Calculated properties

| crystal | space group | case | method | result |
|---|---|---|---|---|
| orthorhombic La4Ga6O15 | No. 46 | inner-shell 3d electrons of La atoms, reference: fcc lanthanum, in space group 225 | r2SCAN | initial state part of the shift -2.89 eV |
| (11-20) trigonal InAl3PAs3 surface | No. 156 | 6.1 Å thick film | r2SCAN | surface energy 0.74 J/m2 |
| rhombohedral ZnMo2O7 | No. 148 | - | HSE06 | computed least direct gap 5.11 eV |
| tetragonal LaGdCu2O2Te2 | No. 99 | recoil-free γ-ray resonance absorption by gadolinium-155 | r2SCAN | isomer shift against a source in SmPd3 (Gd) 0.57 mm/s; quadrupole coupling (Gd) 8.43 mm/s; field gradient Vzz (Gd) 19.2 ×10²¹ V/m²; field gradient's asymmetry (Gd) 0.00 |
| orthorhombic-I HfO2 | Pbca | +2% uniaxial strain along [100], other dimensions held | r2SCAN | mean distance to the nearest neighbour 2.079 Å; shortest distance from Hf to its first shell of neighbours 2.042 Å; longest distance from Hf to its first shell of neighbours 2.211 Å |
| tetragonal Ti2MnCoPt2Ga2 | No. 115 | - | r²SCAN + spin-orbit coupling | magnetic anisotropy constant -0.95 MJ/m³; magnetic anisotropy energy -0.34 meV per magnetic atom; spin magnetisation 0.12 T |
| monoclinic Na2CrSbTe4 | No. 10 | - | r²SCAN+rVV10 shifted to the HSE06 gap | refractive index at 589 nm (nearly perpendicular to the ab plane) 3.71; refractive index at 589 nm (at 4° from a) 5.17; refractive index at 589 nm (along b) 5.10 |
| MgCd2ZnSb4 | Pc | - | r2SCAN | energy of formation -0.16 eV/atom |